Simulation summary

ordered NaMgP0.5As0.5 (P4mm, #99); HSE; theoretical Eg: 2.10 eV
PtSi2 (Cmce, #64); r²SCAN; average interband dielectric loss factor ε″ over the 800–2500 nm band: 28